Computed values

When C9H8MnO8 [P-1, triclinic] is calculated with r2SCAN+rVV10, the distance to the next valence band of its spin is 0.21 eV. When Mg3Mn2O8 (magnesium manganese oxide) [Cmce, orthorhombic] is calculated with r2SCAN+U, the distance to the next valence band of its spin is 0.05 eV. When NaCuPS4 [I4/mcm] is calculated with r2SCAN, the distance to the next valence band of its spin is 0.00 eV. When Rb3YPu2Te6 (rubidium yttrium plutonium telluride) [C2/m, monoclinic] is calculated with r2SCAN+rVV10, the distance to the next valence band of its spin is 0.08 eV. We ran r2SCAN+rVV10 on Na2PaCl6 (sodium protactinium chloride) [P42/mnm, tetragonal] and found that its distance to the next valence band of its spin is 0.00 eV and its distance to the valence top of the other spin is 2.84 eV. When RbTlFe2Cl8 [C2/m] is calculated with r2SCAN+U+rVV10, the distance to the next valence band of its spin is 0.00 eV. When Na6PdF8 (sodium palladium fluoride) [Fm-3m, cubic] is calculated with r2SCAN, the distance to the next valence band of its spin is 0.00 eV. When CaIn2CrF6 (calcium indium chromium fluoride) [Pmmn, orthorhombic] is calculated with r2SCAN+U, the distance to the next valence band of its spin is 0.00 eV. When Rb3LiCo2Br8 (rubidium lithium cobalt bromide) [P-3m1, trigonal] is calculated with r2SCAN+U+rVV10, the distance to the next valence band of its spin is 0.00 eV. When Na2Ni2PaS4 [C2/m] is calculated with r2SCAN, the distance to the next valence band of its spin is 0.01 eV. We ran r2SCAN+U on Li2Ni3O6 (lithium nickel oxide) [P-1, triclinic] and found that its distance to the next valence band of its spin is 0.17 eV. When NaTlFe2Cl8 (sodium thallium iron chloride) [C2/m, monoclinic] is calculated with r2SCAN+U+rVV10, the distance to the next valence band of its spin is 0.00 eV. When Mn2(SO4)(OH)2 [C2/c, monoclinic] is calculated with r2SCAN+U, the distance to the next valence band of its spin is 0.00 eV. We ran r2SCAN+rVV10 on K3LiNp2Se6 [C2/m] and found that its distance to the next valence band of its spin is 0.04 eV. We ran r2SCAN on europium thioaluminate (EuAl2S4) [Cccm, orthorhombic] and found that its distance to the next valence band of its spin is 0.00 eV and its distance to the valence top of the other spin is 2.77 eV. We ran r2SCAN on gold(II) sulfate (AuSO4) [C2/c, monoclinic] and found that its distance to the next valence band of its spin is 1.01 eV.